According to r2SCAN, Ti₄CrFe₃ [P4/mmm] has a volume of the conventional unit cell of 103.6 Å³, a number of atoms in the cell of 8 and a volume per atom of 12.95 Å³.

At the LDA level, CuIrIn₄ [P4/mmm] shows a volume of the conventional unit cell of 121.4 Å³, a number of atoms in the cell of 6 and a volume per atom of 20.23 Å³.

At the PET-MAD-S 1.6 (machine-learned potential) level, LaAlRu [Imma] shows a volume of the conventional unit cell (12 atoms) of 242.8 Å³.

At the r2SCAN level, La₄Ag₃In [R3̄m] shows a volume of the conventional unit cell (hexagonal axes) of 686.9 Å³, a number of atoms in the cell of 24 and a volume per atom of 28.62 Å³.

At the r²SCAN+D3(BJ)-ATM level, La2AgP2O [C2/m] shows a volume of the conventional unit cell of 502.8 Å³, a number of atoms in the cell of 24 and a volume per atom of 20.95 Å³.

According to EAM (force field), TaAuCu [P6̄m2] has a volume of the conventional unit cell (Z = 1) of 48.27 Å³.

According to PBE, In2AsSb [P3m1] has a volume of the conventional unit cell of 132.1 Å³ and a number of formula units Z of 1.

According to rigid-ion Morse (force field), Zr₃GeO₈ [P4̄3m] has a volume of the conventional unit cell of 131.4 Å³ and a number of atoms in the cell of 12.

According to HSE06, TiW₂O₈ [C2/c] has a volume of the conventional unit cell (44 atoms) of 521.4 Å³ and a volume per atom of 11.85 Å³.

At the r2SCAN level, HfCo₂Ga [Fm3̄m] shows a volume of the conventional unit cell (Z = 4) of 214.6 Å³.

At the r2SCAN level, rock-salt SnS shows a volume of the conventional unit cell (Z = 4) of 195.7 Å³.

At the r2SCAN level, MnFeGe [Pmmn] shows a volume of the conventional unit cell of 80.12 Å³, a number of atoms in the cell of 6 and a volume per atom of 13.35 Å³.